DFT results

## Sn3PbSe2Te2 (Fmm2)
B3LYP results
volume of the unit cell: 1110 Å³
number of formula units Z: 4

## YCo2Rh2B4 (P42mc)
r²SCAN results
unit-cell volume: 193.5 Å³
number of atoms in the cell: 18

## PbLu₂O₄ (Cmcm)
HSE results
unit cell volume: 409.4 Å³
number of atoms in the cell: 28
volume per atom: 14.62 Å³

## MgAl2O4 (Cmcm)
TM results
volume of the conventional unit cell (Z = 4): 239.0 Å³

## Cd3HgZn6S10 (Pm)
Stillinger-Weber (force field) results
conventional cell volume (20 atoms): 434.1 Å³

## V₁₀NiPt (P-1)
HSE results
cell volume: 154.9 Å³
number of atoms in the cell: 12

## Cs₅HF₄ (C2/m)
GGA-PBEsol results
unit cell volume (20 atoms): 540.6 Å³
volume per atom: 27.03 Å³

## 1T-tantalum(IV) selenide (P-3m1)
r2SCAN+rVV10 results
volume of the unit cell: 66.78 Å³
number of atoms in the cell: 3

## CaMgNbN3 (C2)
MS1 results
unit cell volume: 339.0 Å³
number of formula units Z: 4
volume per atom: 14.13 Å³

## CaLu₂SbN (P4/mmm)
SG4 results
cell volume: 102.3 Å³
number of atoms in the cell: 5
volume per atom: 20.46 Å³

## EuHf(AsO₄)₂ (C2)
r²SCAN results
volume of the unit cell: 352.3 Å³
number of formula units Z: 2
volume per atom: 14.68 Å³

## Cs₂NaInF₆ (Fm-3m)
GGA-PBEsol results
unit cell volume (40 atoms): 699.4 Å³

## CS₂ (carbon disulphide) (Cmce)
optB88-vdW results
unit cell volume: 301.5 Å³
number of formula units Z: 4

## ScV₂B₆ (P6/mmm)
r²SCAN results
unit-cell volume (Z = 1): 75.61 Å³
volume per atom: 8.401 Å³

## rock-salt carborundum (Fm-3m)
GFN1-xTB (tight binding) results
cell volume V (8 atoms): 73.89 Å³

## Ba₂CdSeO₆ (Fm-3m)
GGA-PBEsol results
cell volume V (40 atoms): 541.6 Å³

## Ti2Au5As2 (C2/m)
r2SCAN+rVV10 results
unit cell volume (18 atoms): 324.5 Å³
volume per atom: 18.03 Å³

## La3WO6Cl3 (P63/m)
r²SCAN results
unit-cell volume (26 atoms): 420.9 Å³

## GaAsSiSe (P3m1)
LDA results
cell volume: 90.81 Å³
number of formula units Z: 1
volume per atom: 22.70 Å³

## Hf₄AlN₃ (P6₃/mmc)
GGA-PBEsol results
unit cell volume (Z = 2): 213.3 Å³

## Hf₃AlC₂ MAX phase
r2SCAN+SOC results
unit cell volume (12 atoms): 182.5 Å³

## In5AlN6 (P3m1)
PET-OMAD-S (machine-learned potential) results
cell volume V: 176.0 Å³
number of formula units Z: 1

## SrMg2Al2 (I4/mmm)
HSE results
volume of the conventional unit cell: 256.5 Å³
number of formula units Z: 2

## Sn₂VBr₆ (P2₁/c)
r2SCAN+U+rVV10 results
cell volume V (18 atoms): 538.9 Å³